Calculated properties

Calculations on TiPd6Tl (No. 123) with r2SCAN yield an electric field gradient Vzz at Ti of -0.09 ×10²¹ V/m², an asymmetry parameter of the electric field gradient at Ti of 0.00, a magnitude of the Ti quadrupole coupling constant of 0.537 MHz, a Ti NQR frequency ν_NQR (highest line) of 0.115 MHz, an electric field gradient Vzz at Tl of 6.22 ×10²¹ V/m² and an asymmetry parameter of the electric field gradient at Tl of 0.00.
With r2SCAN+rVV10, we obtain for Cs3Ca2Cl6 (No. 139) an electric field gradient Vzz at Ca of 0.29 ×10²¹ V/m², an asymmetry parameter of the electric field gradient at Ca of 0.00, a magnitude of the Ca quadrupole coupling constant of 0.283 MHz and a Ca NQR frequency ν_NQR (highest line) of 0.061 MHz.
With r2SCAN, we obtain for CaPd4Bi (No. 216) an electric field gradient Vzz at Ca of 0.00 ×10²¹ V/m², an electric field gradient Vzz at Pd of -7.78 ×10²¹ V/m², an asymmetry parameter of the electric field gradient at Pd of 0.00, a magnitude of the Pd quadrupole coupling constant of 124 MHz, a Pd NQR frequency ν_NQR (highest line) of 37.2 MHz and an electric field gradient Vzz at Bi of 0.00 ×10²¹ V/m².
With r2SCAN, we obtain for Hf4AuC2 (No. 63) an electric field gradient Vzz at C of -0.16 ×10²¹ V/m² and an asymmetry parameter of the electric field gradient at C of 0.59.
With r2SCAN, we obtain for YMn6As4 (P-6m2) an electric field gradient Vzz at Y of -2.30 ×10²¹ V/m² and an asymmetry parameter of the electric field gradient at Y of 0.19.
With r2SCAN+U+rVV10, we obtain for CsAgMoCl6 (No. 149) an electric field gradient Vzz at Cs of -7.20 ×10²¹ V/m², an asymmetry parameter of the electric field gradient at Cs of 0.00, a magnitude of the Cs quadrupole coupling constant of 0.597 MHz, a Cs NQR frequency ν_NQR (highest line) of 0.128 MHz, an electric field gradient Vzz at Ag of 2.65 ×10²¹ V/m² and an asymmetry parameter of the electric field gradient at Ag of 0.00.
With r2SCAN, we obtain for Mn2Co6C (Fm-3m) an electric field gradient Vzz at Mn of 0.00 ×10²¹ V/m², an electric field gradient Vzz at Co of -0.61 ×10²¹ V/m², an asymmetry parameter of the electric field gradient at Co of 0.00, a magnitude of the Co quadrupole coupling constant of 6.21 MHz, a Co NQR frequency ν_NQR (highest line) of 1.33 MHz and an electric field gradient Vzz at C of 0.00 ×10²¹ V/m².
Calculations on NiSb2 (Pnnm) with r2SCAN yield an electric field gradient Vzz at Ni of 0.58 ×10²¹ V/m², an asymmetry parameter of the electric field gradient at Ni of 0.47, a magnitude of the Ni quadrupole coupling constant of 2.26 MHz, a Ni NQR frequency ν_NQR (highest line) of 1.17 MHz, an electric field gradient Vzz at Sb of 11.0 ×10²¹ V/m² and an asymmetry parameter of the electric field gradient at Sb of 0.05.
Calculations on CaLaMg4Ir2 (No. 38) with r2SCAN yield an electric field gradient Vzz at Ca of 3.56 ×10²¹ V/m², an asymmetry parameter of the electric field gradient at Ca of 0.91, a magnitude of the Ca quadrupole coupling constant of 3.52 MHz, a Ca NQR frequency ν_NQR (highest line) of 0.686 MHz and an electric field gradient Vzz at La of 8.38 ×10²¹ V/m².
Calculations on RbInAl2Br8 (No. 148) with r2SCAN+rVV10 yield an electric field gradient Vzz at Rb of -1.99 ×10²¹ V/m², an asymmetry parameter of the electric field gradient at Rb of 0.00, a magnitude of the Rb quadrupole coupling constant of 6.43 MHz, a Rb NQR frequency ν_NQR (highest line) of 3.21 MHz, an electric field gradient Vzz at In of 0.131 ×10²¹ V/m² and an asymmetry parameter of the electric field gradient at In of 0.00.
Calculations on YZnGa5 (No. 123) with r2SCAN yield an electric field gradient Vzz at Y of -1.71 ×10²¹ V/m² and an asymmetry parameter of the electric field gradient at Y of 0.00.
Calculations on AgBi3 (No. 44) with r2SCAN+rVV10 yield an electric field gradient Vzz at Ag of -2.26 ×10²¹ V/m² and an asymmetry parameter of the electric field gradient at Ag of 0.10.
Calculations on Ag2CrV2S6 (No. 12) with r2SCAN yield an electric field gradient Vzz at V of -4.69 ×10²¹ V/m², an asymmetry parameter of the electric field gradient at V of 0.79, a magnitude of the V quadrupole coupling constant of 5.90 MHz and a V NQR frequency ν_NQR (highest line) of 1.18 MHz.
With r2SCAN, we obtain for Sc4ZrNi2Bi (No. 140) an electric field gradient Vzz at Sc of 1.12 ×10²¹ V/m², an asymmetry parameter of the electric field gradient at Sc of 0.88, a magnitude of the Sc quadrupole coupling constant of 5.98 MHz, a Sc NQR frequency ν_NQR (highest line) of 1.17 MHz, an electric field gradient Vzz at Zr of 10.5 ×10²¹ V/m² and an asymmetry parameter of the electric field gradient at Zr of 0.00.
With r2SCAN, we obtain for Mn2Pt3Cu (Pmmm) an electric field gradient Vzz at Mn of -1.89 ×10²¹ V/m², an asymmetry parameter of the electric field gradient at Mn of 0.30, a magnitude of the Mn quadrupole coupling constant of 15.1 MHz, a Mn NQR frequency ν_NQR (highest line) of 4.44 MHz, an electric field gradient Vzz at Cu of 1.06 ×10²¹ V/m² and an asymmetry parameter of the electric field gradient at Cu of 0.58.
With r2SCAN+U, we obtain for Sr2ZnFeO6 (Fm-3m) an electric field gradient Vzz at Sr of 0.00 ×10²¹ V/m², an electric field gradient Vzz at Zn of 0.00 ×10²¹ V/m², an electric field gradient Vzz at Fe of 0.00 ×10²¹ V/m², an electric field gradient Vzz at O of 10.2 ×10²¹ V/m², an asymmetry parameter of the electric field gradient at O of 0.00 and a magnitude of the O quadrupole coupling constant of 6.33 MHz.
With r2SCAN, we obtain for Nb2V5W4 (No. 2) an electric field gradient Vzz at Nb of -4.31 ×10²¹ V/m², an asymmetry parameter of the electric field gradient at Nb of 0.84, a magnitude of the Nb quadrupole coupling constant of 33.3 MHz and a Nb NQR frequency ν_NQR (highest line) of 5.22 MHz.
With r2SCAN+rVV10, we obtain for CsReO2F4 (P-421m) an electric field gradient Vzz at Cs of 8.92 ×10²¹ V/m², an asymmetry parameter of the electric field gradient at Cs of 0.68, a magnitude of the Cs quadrupole coupling constant of 0.740 MHz, a Cs NQR frequency ν_NQR (highest line) of 0.151 MHz, an electric field gradient Vzz at Re of 28.8 ×10²¹ V/m² and an asymmetry parameter of the electric field gradient at Re of 0.62.
Calculations on La4Pd3Sn (No. 25) with r2SCAN yield an electric field gradient Vzz at Sn of -5.43 ×10²¹ V/m² and an asymmetry parameter of the electric field gradient at Sn of 0.14.
With r2SCAN+rVV10, we obtain for KZnSbSe3 (No. 11) an electric field gradient Vzz at K of -0.51 ×10²¹ V/m², an asymmetry parameter of the electric field gradient at K of 0.08, a magnitude of the K quadrupole coupling constant of 0.748 MHz, a K NQR frequency ν_NQR (highest line) of 0.374 MHz, an electric field gradient Vzz at Zn of 0.88 ×10²¹ V/m² and an asymmetry parameter of the electric field gradient at Zn of 0.67.
Calculations on BaMgO2 (No. 152) with r2SCAN yield an electric field gradient Vzz at Ba of -4.88 ×10²¹ V/m², an asymmetry parameter of the electric field gradient at Ba of 0.35, a magnitude of the Ba quadrupole coupling constant of 27.9 MHz, a Ba NQR frequency ν_NQR (highest line) of 14.2 MHz, an electric field gradient Vzz at Mg of -1.90 ×10²¹ V/m² and an asymmetry parameter of the electric field gradient at Mg of 0.04.
With r2SCAN+rVV10, we obtain for Cs2AgBr3Cl (Amm2) an electric field gradient Vzz at Cs of -2.53 ×10²¹ V/m², an asymmetry parameter of the electric field gradient at Cs of 0.82, a magnitude of the Cs quadrupole coupling constant of 0.210 MHz, a Cs NQR frequency ν_NQR (highest line) of 0.042 MHz, an electric field gradient Vzz at Ag of 6.10 ×10²¹ V/m² and an asymmetry parameter of the electric field gradient at Ag of 0.13.
Calculations on Sc14HfZr (Amm2) with r2SCAN yield an electric field gradient Vzz at Hf of 10.4 ×10²¹ V/m², an asymmetry parameter of the electric field gradient at Hf of 0.72, a magnitude of the Hf quadrupole coupling constant of 846 MHz, a Hf NQR frequency ν_NQR (highest line) of 171 MHz, an electric field gradient Vzz at Zr of 4.84 ×10²¹ V/m² and an asymmetry parameter of the electric field gradient at Zr of 0.66.
Calculations on RbAgZnTe2 (No. 67) with r2SCAN+rVV10 yield an electric field gradient Vzz at Rb of 2.27 ×10²¹ V/m², an asymmetry parameter of the electric field gradient at Rb of 0.71, a magnitude of the Rb quadrupole coupling constant of 7.34 MHz, a Rb NQR frequency ν_NQR (highest line) of 3.96 MHz, an electric field gradient Vzz at Ag of -19.0 ×10²¹ V/m² and an asymmetry parameter of the electric field gradient at Ag of 0.31.
With r2SCAN, we obtain for Sr2Pd3Cu (R-3m) an electric field gradient Vzz at Sr of 0.05 ×10²¹ V/m², an asymmetry parameter of the electric field gradient at Sr of 0.00, a magnitude of the Sr quadrupole coupling constant of 0.370 MHz, a Sr NQR frequency ν_NQR (highest line) of 0.062 MHz, an electric field gradient Vzz at Pd of -12.7 ×10²¹ V/m² and an asymmetry parameter of the electric field gradient at Pd of 0.47.
With r2SCAN, we obtain for VWMnCo9 (No. 160) an electric field gradient Vzz at Mn of -0.56 ×10²¹ V/m², an asymmetry parameter of the electric field gradient at Mn of 0.00, a magnitude of the Mn quadrupole coupling constant of 4.48 MHz and a Mn NQR frequency ν_NQR (highest line) of 1.34 MHz.
Calculations on Ti5FeNi4 (P4/mmm) with r2SCAN yield an electric field gradient Vzz at Fe of -0.01 ×10²¹ V/m².
Calculations on CaNi2Zn3 (No. 191) with r2SCAN yield an electric field gradient Vzz at Ca of 5.18 ×10²¹ V/m², an asymmetry parameter of the electric field gradient at Ca of 0.00, a magnitude of the Ca quadrupole coupling constant of 5.11 MHz, a Ca NQR frequency ν_NQR (highest line) of 1.09 MHz, an electric field gradient Vzz at Ni of 2.46 ×10²¹ V/m² and an asymmetry parameter of the electric field gradient at Ni of 0.00.
Calculations on YFe3Al9 (C2/m) with r2SCAN yield an electric field gradient Vzz at Y of -2.79 ×10²¹ V/m² and an asymmetry parameter of the electric field gradient at Y of 0.83.
With r2SCAN, we obtain for Pd8Al2Se (No. 123) an electric field gradient Vzz at Al of -0.21 ×10²¹ V/m², an asymmetry parameter of the electric field gradient at Al of 0.00, a magnitude of the Al quadrupole coupling constant of 0.728 MHz and an Al NQR frequency ν_NQR (highest line) of 0.218 MHz.
Calculations on TiIrPdAl (No. 119) with r2SCAN yield an electric field gradient Vzz at Al of 0.51 ×10²¹ V/m², an asymmetry parameter of the electric field gradient at Al of 0.00, a magnitude of the Al quadrupole coupling constant of 1.79 MHz and an Al NQR frequency ν_NQR (highest line) of 0.538 MHz.
Calculations on Tl8Br4Cl3F (C2/m) with r2SCAN+rVV10 yield an electric field gradient Vzz at F of -1.18 ×10²¹ V/m² and an asymmetry parameter of the electric field gradient at F of 0.10.